Computed values

With r2SCAN+SOC, we obtain for the (0 0 1) face of Ca2BiF (P2_1/c, No. 14) (13.8 Å film) a surface ionization potential of 3.20 eV.